DFT results

Q: What does r2SCAN+rVV10 give for C3H5NO2SZn (P212121)?
A: The K/μ is 1.50, the longitudinal speed of sound is 4.26 km s⁻¹, the transverse elastic wave velocity vt is 2.53 km s⁻¹, the average sound speed v_avg is 2.80 km s⁻¹, the θD is 397 K and the minimum phonon thermal conductivity is 1.2 W/mK.

Task: estimate the r2SCAN result for La2Rh2In3 (C2/m) (remark: metallic, and in good metals electrons carry most of the heat).
Answer: K/μ 3.05, longitudinal speed of sound 3.75 km s⁻¹, transverse elastic wave velocity vt 1.79 km s⁻¹, average sound speed v_avg 2.01 km s⁻¹, θD 209 K and minimum phonon thermal conductivity 0.50 W/mK